Computed values

| Formula | Symmetry | Functional | Remark | Result |
|---|---|---|---|---|
| CaRuCuGa intermetallic | R3m, no. 160 | DFT (r2SCAN) | - | cell volume (hexagonal axes) 235.4 Å³; number of atoms in the cell 12 |
| InAlPSb | P21/m, no. 11 | hybrid DFT (HSE06) | - | cell volume 181.7 Å³; number of formula units Z 2 |
| Ge6SiC | R3m, no. 160 | hybrid DFT (HSE06) | - | cell volume (hexagonal axes) 473.2 Å³; number of formula units Z 3; volume per atom 19.72 Å³ |
| Si | - | DFT (LDA) | - | cell volume (8 atoms) 156.5 Å³ |
| Mg3AgZn2 intermetallic | P4/mmm, no. 123 | DFT (r2SCAN) | - | cell volume 105.4 Å³; number of formula units Z 1 |
| TaW4MoAs6 (tantalum tungsten molybdenum arsenide) | P3m1, no. 156 | PET-MAD-S 1.6 (machine-learned potential) | - | cell volume (Z = 1) 210.3 Å³; volume per atom 17.53 Å³ |
| Mo3WSSe7 | Pm, no. 6 | rVV10 | - | cell volume 252.1 Å³; number of formula units Z 1 |
| CoAg | R-3m | DFT (r2SCAN) | - | cell volume (hexagonal axes) 86.18 Å³; number of formula units Z 3; volume per atom 14.36 Å³ |
| Li2InGaSe4 (lithium indium gallium selenide) | I-42m, no. 121 | DFT (LDA) | - | cell volume 373.2 Å³; number of atoms in the cell 16 |
| Ti2V3CrB2C4 | Pmmn, no. 59 | DFT (r2SCAN) | - | cell volume 221.3 Å³; number of formula units Z 2 |
| YNiZn4 intermetallic | P-6m2, no. 187 | OFR2 | - | cell volume 93.02 Å³; number of atoms in the cell 6 |
| Ni3P (nickel phosphide) | I-4, no. 82 | PET-OMat-S (machine-learned potential) | - | cell volume (32 atoms) 348.3 Å³ |
| Ca2AsH | P4/nmm, no. 129 | r2SCAN+D3(BJ) | - | cell volume 155.5 Å³; number of atoms in the cell 8 |
| PdNi3Si4 (palladium nickel silicide) | Pm, no. 6 | GFN1-xTB (tight binding) | doubtful: it relaxed to a cell whose proportions differ from the given one's by over 8% | cell volume (8 atoms) 115.0 Å³ |
| TaTiAl2 | I4/mmm | PET-OMat-S (machine-learned potential) | - | cell volume 131.3 Å³; number of formula units Z 2; volume per atom 16.41 Å³ |
| spinel CdGa2O4 | - | DFT (r2SCAN) | - | cell volume 639.1 Å³; number of atoms in the cell 56; volume per atom 11.41 Å³ |
| Y2Au3Al4Ge | P-4m2 | DFT (r2SCAN) | - | cell volume 193.8 Å³; number of formula units Z 1; volume per atom 19.38 Å³ |
| K2BiInBr6 (potassium bismuth indium bromide) | R3, no. 146 | r2SCAN+rVV10 | - | cell volume (hexagonal axes) 1130 Å³; number of atoms in the cell 30 |
| LiPdIn2 | Fm-3m | DFT (PBE) | - | cell volume (Z = 4) 292.9 Å³ |
| TiNi intermetallic | R-3m, no. 166 | DFT (PBEsol) | doubtful: it relaxed to a cell whose proportions differ from the given one's by over 8% | cell volume (hexagonal axes, Z = 3) 79.65 Å³; volume per atom 13.27 Å³ |
| MgZrPd2 intermetallic | Cmcm, no. 63 | EAM (force field) | doubtful: it relaxed to a cell whose proportions differ from the given one's by over 8% | cell volume (Z = 4) 306.2 Å³; volume per atom 19.14 Å³ |
| Mg2CoTa2O8 (magnesium cobalt tantalum oxide) | C2/c, no. 15 | DFT (r2SCAN) | - | cell volume 574.1 Å³; number of atoms in the cell 52 |
| ZnHgSSe | P3m1, no. 156 | vdW-DF-C09 | - | cell volume 95.37 Å³; number of formula units Z 1 |
| BaCaZnBi2 intermetallic | Cmc21, no. 36 | PET-OMAD-S+D3(BJ) (machine-learned potential) | - | cell volume 602.8 Å³; number of formula units Z 4 |